Q: What does HSE06 give for a molybdenum-on-indium substitution (MoIn) in bixbyite In<sub>2</sub>O<sub>3</sub> [Ia-3]?
A: The (3+/2+) triple donor level above the valence band is 1.62 eV, the (3+/2+) triple donor level below the conduction band is 0.99 eV, the (2+/+) double donor level above the valence band is 2.31 eV and the (2+/+) double donor level below the conduction band is 0.29 eV.

Q: What does r2SCAN give for the (110) face of Ba<sub>2</sub>PtHfO<sub>6</sub> [Fm-3m] (a half layer of O termination above Ba<sub>2</sub>PtHfO<sub>2</sub>)?
A: The E<sub>SS</sub> − E<sub>V</sub> (filled surface states) is 0.21 eV, the energy separation of unfilled surface states below the conduction-band bottom is 1.12 eV and the mean in-plane tensile surface stress is 0.7 N/m.